With PBEsol, we obtain for MgLaIrGe2 (I-4m2, tetragonal) a cell volume of 191.9 Å³ and a number of atoms in the cell of 10.
Calculations on UV2 (P6/mmm) with PBEsol+U yield a cell volume of 47.43 Å³ and a number of formula units Z of 1.
With HSE06, we obtain for Ni5In3 (Cmmm, orthorhombic) a cell volume of 223.0 Å³ and a number of formula units Z of 2.
Calculations on LaYRu2Pb2Si2 (P-1) with r2SCAN yield a cell volume (Z = 2) of 346.9 Å³.
Calculations on Co3Se4 (C2/m, monoclinic) with r2SCAN yield a cell volume (Z = 2) of 236.3 Å³.
Calculations on Sc2Ge2S5 (P-3m1, trigonal) with rev-vdW-DF2 yield a cell volume of 186.0 Å³ and a number of formula units Z of 1.
With r2SCAN, we obtain for ThTc2SiC (Cmcm, orthorhombic) a cell volume (20 atoms) of 322.6 Å³ and a volume per atom of 16.13 Å³.
With TM, we obtain for Mn2Rh3Bi (P-3m1) a cell volume of 92.63 Å³ and a number of atoms in the cell of 6.
With PET-OMat-S+D3(BJ) (machine-learned potential), we obtain for Sc4S3Te3 (Cm, monoclinic) a cell volume of 486.3 Å³ and a number of formula units Z of 2.
With HSE06+D3, we obtain for Cs6Sb2Se7 (P21/m, monoclinic) a cell volume of 1173 Å³, a number of formula units Z of 2 and a volume per atom of 39.09 Å³.
Calculations on TiO2 (I41/amd, tetragonal) with GFN1-xTB (tight binding) yield a cell volume (Z = 4) of 254.3 Å³.
With r2SCAN, we obtain for TlSb (Fm-3m) a cell volume of 239.9 Å³ and a number of formula units Z of 4.
With PBEsol, we obtain for In4ScYAs5N (P3m1, trigonal) a cell volume (Z = 1) of 318.2 Å³ and a volume per atom of 26.52 Å³.
With AM05, we obtain for tetragonal zircon BiVO4 a cell volume (Z = 4) of 344.2 Å³ and a volume per atom of 14.34 Å³.
With BLYP, we obtain for η2-AlCu a cell volume (Z = 10) of 293.6 Å³.
Calculations on AlPGeS (P3m1, trigonal) with LDA yield a cell volume of 84.21 Å³ and a number of atoms in the cell of 4.